Simulation summary

Task: estimate the PBEsol result for Li2O (space group Pn-3m).
Answer: unit cell volume (6 atoms) 70.85 Å³

Task: estimate the r2SCAN result for rutile WO2 (space group No. 136).
Answer: cell volume V 66.60 Å³ and number of atoms in the cell 6

Task: estimate the LDA result for monoclinic MgV2S6 (space group No. 12).
Answer: conventional cell volume (Z = 2) 384.4 Å³

Q: What does vdW-DF-cx give for monoclinic Mg6Te5S (space group No. 6)?
A: The volume of the conventional unit cell (12 atoms) is 387.5 Å³ and the volume per atom is 32.29 Å³.

Task: estimate the LDA result for cubic NiAlP (space group No. 216).
Answer: unit cell volume (Z = 4) 155.0 Å³

Task: estimate the PBE result for orthorhombic Cr2MoCN2 (space group No. 38).
Answer: cell volume V (12 atoms) 106.4 Å³

Task: estimate the PET-OMAD-S (machine-learned potential) result for hexagonal MnFe (space group No. 187).
Answer: conventional cell volume (Z = 1) 20.06 Å³ and volume per atom 10.03 Å³

Task: estimate the GFN1-xTB (tight binding) result for GaAlAs2 (space group P3m1).
Answer: volume of the unit cell 91.22 Å³ and number of formula units Z 1